DFT results

CaCoO2 in P4/mmm, at 4 GPa | DFT-PBEsol | magnetic moment 0.43 μB per atom
LaTeF in P-6m2 | DFT-r2SCAN | electronic permittivity 7.06 | ionic permittivity 10.5 | refractive index 2.66 | birefringence 0.136 | reflectance below the gap 0.205 | electronic polarisability 11.7 Å³ per formula unit